crystal; space group; case; theory; remark; Seebeck coefficient at 600 K (doping 1e+18 per cm³) [μV/K]; Seebeck coefficient at 600 K (doping 1e+19 per cm³) [μV/K]; Seebeck coefficient at 600 K (doping 1e+20 per cm³) [μV/K]; Seebeck coefficient at 600 K (doping 1e+21 per cm³) [μV/K]
BaMgSnSb2; Cmc21; holes; r²SCAN+SOC; The undoped crystal's own electrons and holes change the coefficient by 10 μV/K or more up to 10²¹ per cm³ at 300 K, up to 10²¹ at 600 K and up to 10²¹ at 900 K, and the second set's often at heavier doping and lower temperature too. Those values, of which some even have their sign reversed, hang on the overlap, and on giving electrons and holes the same relaxation time. r2SCAN can close a real gap. HSE06 gives these bands no gap; -12; -12; -8; 23